r²SCAN+rVV10 run on NiMgP2S6 (#4) finished: sliding energy barrier = 1.20 meV/Å²
r²SCAN+D4 run on Sb2Se3 (#165) finished: sliding energy barrier = 1.08 meV/Å², sliding energy barrier (higher value if there are two interlayer gaps) = 1.08 meV/Å²
r²SCAN+rVV10 run on CoLa2C (#71) finished: sliding energy barrier = 6.73 meV/Å², sliding energy barrier (higher value if there are two interlayer gaps) = 6.73 meV/Å²
r²SCAN+rVV10 run on NiAu2F12 (R-3) finished: sliding energy barrier = 1.56 meV/Å², sliding energy barrier (higher value if there are two interlayer gaps) = 1.56 meV/Å²
r²SCAN+rVV10 run on Ga4In10Se21 (#159) finished: sliding energy barrier = 0.83 meV/Å²